DFT results

* beta-lutetium pyrosilicate, vacant O site, site 2c at 0 0 0.5, in the growth that favours it most: r2SCAN with HSE06 band edges (remark: further charges may be stable) formation energy (E$_{F}$ = E$_{g}$/2) 0.04 eV
* In$_{2}$AlGaSe$_{4}$ (space group P1), +1.6% biaxial strain in the (010) plane: PET-OMAD-S (machine-learned potential) average volume per atom 26.3 Å^3/atom
* MgCdIn$_{4}$O$_{8}$ (space group C2/m), Ge on the In site (6-fold site), 1 in 8: HSE06 energy of substitution 0.81 eV
* C$_{22}$H$_{18}$CuLu$_{2}$N$_{2}$O$_{18}$ (space group P$\bar{1}$): r2SCAN+rVV10 E$_{exfol}$ 18.0 meV Å⁻², exfoliation energy E$_{exf}$ 25 meV/atom, ionisation energy of the monolayer 5.37 eV, electron affinity (EA) of a single layer 3.39 eV
* Ni$_{4}$Be$_{3}$Si (space group R$\bar{3}$m), (11$\bar{2}$0)-oriented surface, no spin: r2SCAN surface energy γ 2.05 J/m2
* stack of two Nb$_{4}$Co$_{2}$PdSe$_{12}$ monolayers: r2SCAN+rVV10 (remark: this method failed a lab check: work of separation) interfacial work of separation 0.351 J/m2
* NiB$_{2}$S$_{4}$O$_{16}$ (space group C2/c): r2SCAN+U and HSE06 ε$_{s}$ 4.7
* silver copper sulfide (AgCuS) (space group Pnma), vacant Ag site, in the growth that favours it most: r2SCAN with HSE06 band edges formation energy at the VBM for charge state 0 0.65 eV, formation energy at the VBM for charge state -1 0.68 eV
* CsRbMoSeS$_{2}$ (space group C2/m): r2SCAN+rVV10 electron effective mass m* 3.60 m0
* Zr6Sb2P (space group P-62m): r2SCAN real part ε$_{1}$ of the complex permittivity for 633 nm light -4.3, ε$_{2}$ at 633 nm 27
* Cs8CrO5(N3)3F (space group C2), (001) surface, no spin: r2SCAN surface energy γ 0.16 J/m2
* C$_{26}$H$_{34}$Ag$_{2}$N$_{10}$O$_{6}$ (space group P$\bar{1}$): r2SCAN+rVV10 mean Ag Bader volume 19.0 Å3, mean C Bader volume 8.4 Å3, mean O Bader volume 15.0 Å3, mean N Bader volume 15.5 Å3, mean H Bader volume 5.5 Å3